## YAgO2 in P63/mmc, electrons
HSE06 with spin–orbit coupling results
Seebeck coefficient at 300 K (doping 1e+18 per cm³): -443 μV/K
Seebeck coefficient at 300 K (doping 1e+19 per cm³): -250 μV/K
Seebeck coefficient at 300 K (doping 1e+20 per cm³): -92 μV/K

## Ag3 S4 Ta1 in P-43m, electrons in the conduction band
HSE06 with spin–orbit coupling results
Seebeck coefficient at 300 K (doping 1e+18 per cm³): -461 μV/K
Seebeck coefficient at 300 K (doping 1e+19 per cm³): -272 μV/K
Seebeck coefficient at 300 K (doping 1e+20 per cm³): -150 μV/K
Seebeck coefficient at 300 K (doping 1e+21 per cm³): -73 μV/K

## F3 Sn1 in Fm-3m, electrons in the conduction band
HSE06 with spin–orbit coupling results
Seebeck coefficient at 300 K (doping 1e+18 per cm³): -525 μV/K
Seebeck coefficient at 300 K (doping 1e+19 per cm³): -328 μV/K
Seebeck coefficient at 300 K (doping 1e+20 per cm³): -147 μV/K
Seebeck coefficient at 300 K (doping 1e+21 per cm³): -39 μV/K

## rocksalt ScP in Fm-3m, electrons in the conduction band
r²SCAN with spin–orbit coupling results
remark: The undoped crystal's own electrons and holes change the coefficient by 10 μV/K or more up to 10²¹ per cm³ at 300 K, up to 10²¹ at 600 K and up to 10²¹ at 900 K, and the second set's often at heavier doping and lower temperature too. Those values hang on the overlap, and on giving electrons and holes the same relaxation time. r2SCAN can close a real gap. HSE06 gives these bands no gap
Seebeck coefficient at 300 K (doping 1e+18 per cm³): -4 μV/K
Seebeck coefficient at 300 K (doping 1e+19 per cm³): -4 μV/K
Seebeck coefficient at 300 K (doping 1e+20 per cm³): -4 μV/K
Seebeck coefficient at 300 K (doping 1e+21 per cm³): -7 μV/K

## cubic double perovskite Ba2MgWO6, electrons in the conduction band
r²SCAN with spin–orbit coupling results
Seebeck coefficient at 300 K (doping 1e+18 per cm³): -640 μV/K
Seebeck coefficient at 300 K (doping 1e+19 per cm³): -442 μV/K
Seebeck coefficient at 300 K (doping 1e+20 per cm³): -249 μV/K
Seebeck coefficient at 300 K (doping 1e+21 per cm³): -93 μV/K

## KBiSe2 in R-3m, electrons
HSE06 with spin–orbit coupling results
Seebeck coefficient at 300 K (doping 1e+18 per cm³): -350 μV/K
Seebeck coefficient at 300 K (doping 1e+19 per cm³): -168 μV/K
Seebeck coefficient at 300 K (doping 1e+20 per cm³): -58 μV/K

## Be1 Hg2 Te3 in Cmc21, electrons in the conduction band
HSE06 with spin–orbit coupling results
Seebeck coefficient at 300 K (doping 1e+18 per cm³): -189 μV/K
Seebeck coefficient at 300 K (doping 1e+19 per cm³): -63 μV/K
Seebeck coefficient at 300 K (doping 1e+20 per cm³): -45 μV/K

## Ca3 In1 P3 in Pnma, electrons in the conduction band
r²SCAN with spin–orbit coupling results
Seebeck coefficient at 300 K (doping 1e+18 per cm³): -422 μV/K
Seebeck coefficient at 300 K (doping 1e+19 per cm³): -231 μV/K
Seebeck coefficient at 300 K (doping 1e+20 per cm³): -85 μV/K
Seebeck coefficient at 300 K (doping 1e+21 per cm³): -15 μV/K

## Cl3 Hg1 Tl1 in Pnma, electrons in the conduction band
HSE06 with spin–orbit coupling results
Seebeck coefficient at 300 K (doping 1e+18 per cm³): -550 μV/K
Seebeck coefficient at 300 K (doping 1e+19 per cm³): -353 μV/K
Seebeck coefficient at 300 K (doping 1e+20 per cm³): -165 μV/K

## B1 La1 O3 in Pnma, holes
HSE06 with spin–orbit coupling results
Seebeck coefficient at 300 K (doping 1e+18 per cm³): 709 μV/K
Seebeck coefficient at 300 K (doping 1e+19 per cm³): 510 μV/K
Seebeck coefficient at 300 K (doping 1e+20 per cm³): 314 μV/K
Seebeck coefficient at 300 K (doping 1e+21 per cm³): 124 μV/K

## As1 Ba2 In1 S5 in Cmc21, holes
HSE06 with spin–orbit coupling results
Seebeck coefficient at 300 K (doping 1e+18 per cm³): 589 μV/K
Seebeck coefficient at 300 K (doping 1e+19 per cm³): 391 μV/K
Seebeck coefficient at 300 K (doping 1e+20 per cm³): 197 μV/K
Seebeck coefficient at 300 K (doping 1e+21 per cm³): 38 μV/K

## Na3BiO3 in I-43m, holes
r²SCAN with spin–orbit coupling results
remark: The holes are so heavy that they may hop rather than move in bands, which the calculation assumes
Seebeck coefficient at 300 K (doping 1e+18 per cm³): 818 μV/K
Seebeck coefficient at 300 K (doping 1e+19 per cm³): 620 μV/K
Seebeck coefficient at 300 K (doping 1e+20 per cm³): 421 μV/K
Seebeck coefficient at 300 K (doping 1e+21 per cm³): 221 μV/K

## SrLaAl3O7 in Cmm2, electrons
r²SCAN with spin–orbit coupling results
Seebeck coefficient at 300 K (doping 1e+18 per cm³): -404 μV/K
Seebeck coefficient at 300 K (doping 1e+19 per cm³): -213 μV/K
Seebeck coefficient at 300 K (doping 1e+20 per cm³): -69 μV/K
Seebeck coefficient at 300 K (doping 1e+21 per cm³): 28 μV/K

## Ag5 Ba2 S6 Y1 in C2/m, electrons in the conduction band
r²SCAN with spin–orbit coupling results
Seebeck coefficient at 300 K (doping 1e+18 per cm³): -438 μV/K
Seebeck coefficient at 300 K (doping 1e+19 per cm³): -247 μV/K
Seebeck coefficient at 300 K (doping 1e+20 per cm³): -96 μV/K
Seebeck coefficient at 300 K (doping 1e+21 per cm³): -17 μV/K

## O6 Sr2 Ta1 Y1 in I4/m, electrons in the conduction band
HSE06 with spin–orbit coupling results
Seebeck coefficient at 300 K (doping 1e+18 per cm³): -545 μV/K
Seebeck coefficient at 300 K (doping 1e+19 per cm³): -352 μV/K
Seebeck coefficient at 300 K (doping 1e+20 per cm³): -191 μV/K
Seebeck coefficient at 300 K (doping 1e+21 per cm³): -73 μV/K

## Nb2PdS5 in C2/m, electrons
HSE06 with spin–orbit coupling results
Seebeck coefficient at 300 K (doping 1e+18 per cm³): 24 μV/K
Seebeck coefficient at 300 K (doping 1e+19 per cm³): 24 μV/K
Seebeck coefficient at 300 K (doping 1e+20 per cm³): 20 μV/K
Seebeck coefficient at 300 K (doping 1e+21 per cm³): -19 μV/K